First-principles data

compound	symmetry	functional	result
MnSc₂VO₆	No. 1	r2SCAN+U	Mn root mean square displacement (1D RMSD) at 0 K 0.043 Å; Sc root mean square displacement (1D RMSD) at 0 K 0.041 Å; V root mean square displacement (1D RMSD) at 0 K 0.038 Å; O root mean square displacement (1D RMSD) at 0 K 0.055 Å
Rb₃BS₃	No. 14	r2SCAN+rVV10	Rb root mean square displacement (1D RMSD) at 0 K 0.057 Å; B root mean square displacement (1D RMSD) at 0 K 0.064 Å; S root mean square displacement (1D RMSD) at 0 K 0.064 Å